Simulation summary

Crystal, Space group, Functional, Result
B2 MgAu, Pm3̄m, PET-OMat-S (machine-learned potential), volume of the conventional unit cell 36.09 Å³; number of formula units Z 1; volume per atom 18.04 Å³
TiWRuCu, P4mm, GGA-PBE, unit-cell volume 58.46 Å³; number of formula units Z 1
La₂PtSi₃, Fmmm, r²SCAN, volume of the conventional unit cell (48 atoms) 1058 Å³
Cs₃KRb₂Se₆, Imm2, SevenNet-l3i5 (machine-learned potential), unit cell volume 1097 Å³; number of atoms in the cell 24
LiSnP, P3m1, r2SCAN+rVV10, cell volume (Z = 1) 66.49 Å³
LiSbS₂, Pmmm, PET-OMat-S (machine-learned potential), volume of the conventional unit cell 91.88 Å³; number of formula units Z 1
Cu₂Zn₂S₃, Cm, r²SCAN, unit-cell volume 261.4 Å³; number of atoms in the cell 14
V₂Pd, Fmmm, r2SCAN+SOC, volume of the conventional unit cell (12 atoms) 164.8 Å³
Rb₂ZnSiO₄, I4̄, r2SCANh, volume of the unit cell 247.2 Å³; number of formula units Z 2
Rb₅CuBiP, R3m, HSE, unit cell volume (hexagonal axes) 916.0 Å³; number of atoms in the cell 24
RuIrGe, P6₃/mmc, PET-MAD-S 1.6 (machine-learned potential), unit-cell volume 84.78 Å³; number of atoms in the cell 6; volume per atom 14.13 Å³
InGaAlP₃, P3m1, GGA-PBEsol, unit-cell volume 131.3 Å³; number of atoms in the cell 6
CaLaLiIn, P4̄3m, PET-MAD-S 1.6 (machine-learned potential), unit cell volume 464.8 Å³; number of atoms in the cell 16
Cd₄P₆ICl, C2, PET-OMat-S (machine-learned potential), cell volume V 578.8 Å³; number of formula units Z 2; volume per atom 24.12 Å³
ordered Mg₀.₂₅Cd₀.₂₅Zn₀.₅Te, P3m1, r²SCAN, volume of the unit cell (8 atoms) 251.7 Å³
W₃P, I4̄2m, r²SCAN, unit cell volume 465.3 Å³; number of atoms in the cell 32